First-principles data

According to r2SCAN+rVV10, K3Nb2Se11 (space group P21/c) has a dNN(Nb–Se) of 2.37 Å, a smallest selenium–selenium separation d_min of 2.37 Å and a dNN(K–Se) of 3.26 Å. According to r2SCAN meta-GGA, triclinic Al23B50 (space group P-1) has a smallest boron–boron separation d_min of 1.72 Å and a dNN(Al–B) of 2.29 Å. According to r2SCAN meta-GGA, GdRu2SiP (space group I4mm) has a dNN(Ru–P) of 2.34 Å, a dNN(Ru–Si) of 2.37 Å and a dNN(Gd–Ru) of 3.13 Å. According to r2SCAN meta-GGA, ZrCuSi2 (space group I4/mmm) has a dNN(Cu–Si) of 2.38 Å, a smallest silicon–silicon separation d_min of 2.63 Å and a dNN(Zr–Si) of 2.78 Å.